{"formula": "Au5NiSb", "sg": "P4/mmm", "xc": "HSE", "cell volume V [Å³]": 130.6, "number of formula units Z": 1}